GW (G0W0 from HSE06) run on CuAu-I ordered In0.5Ga0.5As in P-4m2, no. 115 finished: calculated bandgap energy = 0.9 eV [measured: In0.5Ga0.5As (alloy, F-43m): band gap = 0.81 eV]
r²SCAN run on Rb3K2IrO6 (rubidium potassium iridium oxide) in C2/m, no. 12 finished: magnitude of m_s(Ir) with SOC = 0.71 μB, spin contribution to the total magnetic moment with SOC = 1.87 μB per formula unit